Calculated properties

Ag2NiSn (space group No. 123) by DFT-PBEsol -> unit cell volume (4 atoms) 64.59 Å³
Tl9CeTe6 (space group No. 87) by r²SCAN+rVV10 -> unit cell volume 1053 Å³, number of atoms in the cell 32
BaV2B2O7 (space group No. 63) by PBE+U -> unit cell volume (48 atoms) 634.6 Å³, volume per atom 13.22 Å³
Pt (space group No. 139) by SCAN -> unit cell volume (2 atoms) 29.88 Å³
Na3Li3Sc2F12 (space group Ia-3d) by DFT-r2SCAN -> unit cell volume 1946 Å³, number of formula units Z 8
Ge2SiC (space group No. 160) by DFT-PBE -> unit cell volume (hexagonal axes, Z = 3) 195.1 Å³, volume per atom 16.26 Å³
LiN2 (space group No. 194) by DFT-r2SCAN -> unit cell volume (6 atoms) 56.28 Å³, volume per atom 9.380 Å³
Fe4Ir (space group I4/m) by DFT-r2SCAN -> unit cell volume 124.5 Å³, number of atoms in the cell 10, volume per atom 12.45 Å³
SrCa3Rh2Ag2N2 (space group Fmmm) by DFT-HSE06 -> unit cell volume 806.2 Å³, number of formula units Z 4, volume per atom 20.16 Å³
Au4Ag (space group No. 2) by PET-OMat-S (machine-learned potential) -> unit cell volume 89.61 Å³, number of formula units Z 1, volume per atom 17.92 Å³
NaAgGaAlO4 (space group No. 82) by CAM-B3LYP -> unit cell volume 206.8 Å³, number of formula units Z 2, volume per atom 12.93 Å³
LaLuO3 (space group Pnma) by DFT-r2SCAN -> unit cell volume (20 atoms) 292.6 Å³
CsRb3Sr2Ca2As4 (space group No. 42) by DFT-PBEsol -> unit cell volume (48 atoms) 1756 Å³, volume per atom 36.59 Å³
Mn5Co8Ir2Si5 (space group No. 87) by DFT-r2SCAN -> unit cell volume (Z = 2) 457.6 Å³, volume per atom 11.44 Å³
La4NiTl12 (space group Im-3m) by DFT-r2SCAN -> unit cell volume 928.9 Å³, number of atoms in the cell 34
Y2HgH2 (space group No. 139) by DFT-r2SCAN -> unit cell volume 169.9 Å³, number of formula units Z 2, volume per atom 16.99 Å³
Li8Te3S (space group No. 139) by DFT-r2SCAN -> unit cell volume 505.9 Å³, number of atoms in the cell 24
4H-ZnS (space group No. 186) by MACE-MPA-0 (machine-learned potential) -> unit cell volume (8 atoms) 161.9 Å³, volume per atom 20.24 Å³
WMoS3Se (space group No. 156) by PBE+D3(BJ) -> unit cell volume 107.4 Å³, number of formula units Z 1, volume per atom 17.90 Å³
TiGe (space group P4/mmm) by DFT-PBEsol -> unit cell volume 30.64 Å³, number of atoms in the cell 2, volume per atom 15.32 Å³
MgPb (space group R-3m) by DFT-PBE -> unit cell volume (hexagonal axes, 6 atoms) 161.6 Å³, volume per atom 26.94 Å³
Tm2Te (space group No. 194) by DFT-PBEsol -> unit cell volume (6 atoms) 172.9 Å³, volume per atom 28.81 Å³
TaW2 (space group No. 69) by DFT-PBEsol -> unit cell volume (Z = 4) 194.8 Å³
MgZnCuInS4 (space group No. 82) by r²SCAN-L -> unit cell volume (Z = 2) 338.4 Å³
Cu3Si (space group Pm-3m) by DFT-PBEsol -> unit cell volume (Z = 1) 46.64 Å³
HfTiS3Se (space group No. 6) by HSE06+D3(BJ) -> unit cell volume (6 atoms) 119.8 Å³
Ni3In2Sn3 (space group No. 166) by HISS -> unit cell volume (hexagonal axes) 450.5 Å³, number of formula units Z 3
rock-salt EuO by RPBE -> unit cell volume (8 atoms) 135.4 Å³
Ba2AgScO4 (space group No. 123) by DFT-r2SCAN -> unit cell volume (8 atoms) 142.8 Å³
Sr3Lu4O9 (space group R3) by DFT-r2SCAN -> unit cell volume (hexagonal axes) 741.5 Å³, number of formula units Z 3, volume per atom 15.45 Å³
Nb4SbAsN2 (space group No. 7) by DFT-PBEsol -> unit cell volume 243.9 Å³, number of formula units Z 2
PbCdSSe (space group P3m1) by DFT (LDA) -> unit cell volume (4 atoms) 123.4 Å³, volume per atom 30.84 Å³